Li₆VBr₄Cl₄ in I4/mmm, no. 139 by r2SCAN (remark: another spin order may be lower) → magnetic moment 3.0 μB/formula unit
lead iron oxide (PbFe₂O₄) in P1, no. 1 by HSEsol → total magnetic moment per formula unit 0.00 μB
gadolinium copper indium oxide (GdCuInO₄) in I4mm, no. 107 by TPSS (remark: another spin order may be lower) → magnetic moment per formula unit 6.95 μB
manganese oxide (Mn₂O₃) in P2₁/c, no. 14 by r2SCAN → net moment per formula unit 0.00 μB